DFT results

Q: What does DFT-r2SCAN give for intermetallic Er2Mg2Ru in #139?
A: The states at the Fermi level is 0.46 per eV per atom.

Q: What does r2SCAN with HSE06 band edges give for Zn on Ga2AsP(110) (remark: this method failed a lab check: a barrier's change between two contacts on one III–V crystal; this method failed a lab check: a barrier's change between two nitrides or other such compounds on Si or Ge)?
A: The electron barrier is 1.14 eV and the hole barrier is 0.67 eV.